Calculated properties

According to DFT-r2SCAN, IrSbP (#14) (at 600 K) has a lattice thermal conductivity (κ_l) along [100] of 15 W/(m·K), a lattice thermal conductivity κ_l in the b direction of 16 W/(m·K) and a phonon thermal conductivity parallel to c of 17 W/(m·K).

According to DFT-r2SCAN, BaCa3Ge2 (#26) (at 300 K) has a lattice thermal conductivity (κ_l) along [100] of 0.93 W/(m·K), a lattice thermal conductivity κ_l in the b direction of 0.75 W/(m·K) and a phonon thermal conductivity parallel to c of 0.84 W/(m·K).

According to DFT-r2SCAN, Na2SrMg(PO4)2 (#15) (at 300 K) has a lattice thermal conductivity of 1.9 W/(m·K), a lattice contribution to thermal conductivity in the isotopically pure limit of 1.9 W/(m·K), a polycrystalline lattice thermal conductivity (100 nm grain size) of 1.7 W/(m·K), a lattice heat diffusivity of 0.74 mm²/s and an isochoric heat capacity per unit volume of 2.53 MJ/(m³ K).

At the DFT-r2SCAN level, CdBeO2 (#122) (at 300 K) shows a lattice thermal conductivity of 8.9 W/(m·K), a lattice contribution to thermal conductivity in the isotopically pure limit of 9.1 W/(m·K), a polycrystalline lattice thermal conductivity (100 nm grain size) of 5.1 W/(m·K), a lattice heat diffusivity of 3.2 mm²/s, an isochoric heat capacity per unit volume of 2.79 MJ/(m³ K) and a heat-capacity-weighted anharmonic linewidth (% of frequency) of 1.7.

According to r2SCAN+rVV10, Zr2SeS3 (#12) (at 300 K) has a lattice thermal conductivity of 7.5 W/(m·K), a lattice contribution to thermal conductivity in the isotopically pure limit of 7.6 W/(m·K), a polycrystalline lattice thermal conductivity (100 nm grain size) of 4.1 W/(m·K), a lattice heat diffusivity of 4.8 mm²/s, an isochoric heat capacity per unit volume of 1.57 MJ/(m³ K) and a heat-capacity-weighted anharmonic linewidth (% of frequency) of 3.8.

According to DFT-r2SCAN, InS (Pnnm) (at 600 K) has a lattice thermal conductivity of 2.9 W/(m·K), a lattice contribution to thermal conductivity in the isotopically pure limit of 2.9 W/(m·K), a polycrystalline lattice thermal conductivity (100 nm grain size) of 1.9 W/(m·K), a lattice heat diffusivity of 1.8 mm²/s, an isochoric heat capacity per unit volume of 1.63 MJ/(m³ K) and a heat-capacity-weighted anharmonic linewidth (% of frequency) of 3.7.

At the DFT-r2SCAN level, C49 TiSi2 (at 600 K) (remark: metallic, and in good metals electrons carry most of the heat; by r2SCAN, their part is 43 W/(m K) at 300 K; the lattice part leaves out scattering by electrons, so may be too high) shows a lattice thermal conductivity of 18 W/(m·K), a lattice contribution to thermal conductivity in the isotopically pure limit of 19 W/(m·K), a polycrystalline lattice thermal conductivity (100 nm grain size) of 14 W/(m·K), a lattice heat diffusivity of 6.4 mm²/s, an isochoric heat capacity per unit volume of 2.80 MJ/(m³ K) and a heat-capacity-weighted anharmonic linewidth (% of frequency) of 0.85.

According to r2SCAN+rVV10, K4SnTe2Se2 (#62) (at 300 K) has a lattice thermal conductivity (κ_l) along [100] of 0.31 W/(m·K), a lattice thermal conductivity κ_l in the b direction of 0.47 W/(m·K) and a phonon thermal conductivity parallel to c of 0.37 W/(m·K).

At the r2SCAN+rVV10 level, InTeBr (P21/c) (at 300 K) shows a lattice thermal conductivity (κ_l) along [100] of 0.46 W/(m·K), a lattice thermal conductivity κ_l in the b direction of 0.85 W/(m·K) and a phonon thermal conductivity parallel to c of 0.87 W/(m·K).

According to DFT-r2SCAN, Sr2YOsO6 (P21/c) (at 600 K) has a lattice thermal conductivity (κ_l) along [100] of 1.9 W/(m·K), a lattice thermal conductivity κ_l in the b direction of 1.8 W/(m·K) and a phonon thermal conductivity parallel to c of 1.9 W/(m·K).

At the DFT-r2SCAN level, ErZnAsO (#129) (at 300 K) shows a lattice thermal conductivity (κ_l) along [100] of 7.1 W/(m·K), a lattice thermal conductivity κ_l in the b direction of 7.1 W/(m·K) and a phonon thermal conductivity parallel to c of 2.6 W/(m·K).

According to r2SCAN+rVV10, AgP15 (P-1) (at 600 K) has a lattice thermal conductivity of 1.5 W/(m·K), a lattice contribution to thermal conductivity in the isotopically pure limit of 1.5 W/(m·K), a polycrystalline lattice thermal conductivity (100 nm grain size) of 1.3 W/(m·K), a lattice heat diffusivity of 0.78 mm²/s, an isochoric heat capacity per unit volume of 1.95 MJ/(m³ K) and a heat-capacity-weighted anharmonic linewidth (% of frequency) of 3.6.

At the r2SCAN+U level, YCoTeO6 (#163) (at 300 K) shows a lattice thermal conductivity (κ_l) along [100] of 16 W/(m·K), a lattice thermal conductivity κ_l in the b direction of 16 W/(m·K) and a phonon thermal conductivity parallel to c of 11 W/(m·K).

According to r2SCAN+rVV10, ZnGaSnSb3 (#44) (at 300 K) has a lattice thermal conductivity of 12 W/(m·K), a lattice contribution to thermal conductivity in the isotopically pure limit of 13 W/(m·K), a polycrystalline lattice thermal conductivity (100 nm grain size) of 5.4 W/(m·K), a lattice heat diffusivity of 9.5 mm²/s, an isochoric heat capacity per unit volume of 1.31 MJ/(m³ K) and a heat-capacity-weighted anharmonic linewidth (% of frequency) of 0.75.

According to DFT-r2SCAN, Ca3Cr3N5 (P-1) (at 300 K) has a lattice thermal conductivity of 3.0 W/(m·K), a lattice contribution to thermal conductivity in the isotopically pure limit of 3.1 W/(m·K), a polycrystalline lattice thermal conductivity (100 nm grain size) of 2.3 W/(m·K), a lattice heat diffusivity of 1.2 mm²/s, an isochoric heat capacity per unit volume of 2.49 MJ/(m³ K) and a heat-capacity-weighted anharmonic linewidth (% of frequency) of 2.9.

At the DFT-r2SCAN level, Y3(SeO3)4F (#173) (at 300 K) shows a lattice thermal conductivity of 1.1 W/(m·K), a lattice contribution to thermal conductivity in the isotopically pure limit of 1.1 W/(m·K), a polycrystalline lattice thermal conductivity (100 nm grain size) of 0.97 W/(m·K), a lattice heat diffusivity of 0.54 mm²/s, an isochoric heat capacity per unit volume of 2.03 MJ/(m³ K) and a heat-capacity-weighted anharmonic linewidth (% of frequency) of 3.6.

At the r2SCAN+U level, Na3Ni(CO3)(PO4) (P21/m) (at 300 K) shows a lattice thermal conductivity of 2.0 W/(m·K), a polycrystalline lattice thermal conductivity (100 nm grain size) of 1.8 W/(m·K) and an isochoric heat capacity per unit volume of 2.54 MJ/(m³ K).

At the DFT-r2SCAN level, Gd5Ru2O12 (#12) (at 300 K) shows a lattice thermal conductivity (κ_l) along [100] of 8.9 W/(m·K), a lattice thermal conductivity κ_l in the b direction of 12 W/(m·K) and a phonon thermal conductivity parallel to c of 8.1 W/(m·K).

According to r2SCAN+rVV10, Bi3Se4Br (C2/m) (at 300 K) has a lattice thermal conductivity of 0.85 W/(m·K), a lattice contribution to thermal conductivity in the isotopically pure limit of 0.85 W/(m·K), a polycrystalline lattice thermal conductivity (100 nm grain size) of 0.69 W/(m·K), a lattice heat diffusivity of 0.60 mm²/s, an isochoric heat capacity per unit volume of 1.40 MJ/(m³ K) and a heat-capacity-weighted anharmonic linewidth (% of frequency) of 3.1.

At the r2SCAN+rVV10 level, Sn(IO3)4 (#2) (at 300 K) shows a lattice thermal conductivity of 1.8 W/(m·K), a lattice contribution to thermal conductivity in the isotopically pure limit of 1.8 W/(m·K), a polycrystalline lattice thermal conductivity (100 nm grain size) of 1.6 W/(m·K), a lattice heat diffusivity of 0.89 mm²/s, an isochoric heat capacity per unit volume of 2.07 MJ/(m³ K) and a heat-capacity-weighted anharmonic linewidth (% of frequency) of 3.4.

According to DFT-r2SCAN, Ba2Zr7O16 (#148) (at 600 K) has a lattice thermal conductivity of 2.8 W/(m·K), a lattice contribution to thermal conductivity in the isotopically pure limit of 2.8 W/(m·K), a polycrystalline lattice thermal conductivity (100 nm grain size) of 2.4 W/(m·K), a lattice heat diffusivity of 0.96 mm²/s, an isochoric heat capacity per unit volume of 2.94 MJ/(m³ K) and a heat-capacity-weighted anharmonic linewidth (% of frequency) of 5.6.

At the r2SCAN+rVV10 level, KMnBi (#129) (at 300 K) shows a lattice thermal conductivity of 2.7 W/(m·K), a lattice contribution to thermal conductivity in the isotopically pure limit of 2.7 W/(m·K), a polycrystalline lattice thermal conductivity (100 nm grain size) of 1.7 W/(m·K), a lattice heat diffusivity of 2.1 mm²/s, an isochoric heat capacity per unit volume of 1.32 MJ/(m³ K) and a heat-capacity-weighted anharmonic linewidth (% of frequency) of 1.3.

According to DFT-r2SCAN, Ca2MnGaS5 (#36) (at 300 K) has a lattice thermal conductivity of 2.4 W/(m·K), a lattice contribution to thermal conductivity in the isotopically pure limit of 2.5 W/(m·K), a polycrystalline lattice thermal conductivity (100 nm grain size) of 2.0 W/(m·K), a lattice heat diffusivity of 1.3 mm²/s, an isochoric heat capacity per unit volume of 1.81 MJ/(m³ K) and a heat-capacity-weighted anharmonic linewidth (% of frequency) of 2.1.

According to DFT-r2SCAN, SrWN3 (C2/m) (at 300 K) has a lattice thermal conductivity (κ_l) along [100] of 5.3 W/(m·K), a lattice thermal conductivity κ_l in the b direction of 11 W/(m·K) and a phonon thermal conductivity parallel to c of 7.7 W/(m·K).